Simulation summary

TiTaMo4 in No. 65 / EV93 / DOS within ~0.2 eV of EF 0.590 states/eV per atom
MgV2Cl6 in No. 12 / optPBE-vdW (remark: not the ground state) / me* 1.98 m₀
Sc2Pd4GaSi in Amm2 / r²SCAN / elastic constant C44 82.0 GPa / elastic constant C55 49.2 GPa / elastic constant C66 74.2 GPa
Ba4NiTa10O30 in No. 5 / r2SCAN+U / formation energy from the elements -3.24 eV atom⁻¹